With r²SCAN, we obtain for Mn2Pd6Pt (C2/m) a Mn 3d electron count per atom (filled states) of 5.4, a manganese 3d band centre (filled states only, Fermi level at zero) of -2.99 eV, a Pd 4d electron count per atom (filled states) of 9.3, a palladium 4d band centre (filled states only, Fermi level at zero) of -2.65 eV, a Pt 5d electron count per atom (filled states) of 9.1 and a platinum 5d band centre (filled states only, Fermi level at zero) of -3.07 eV.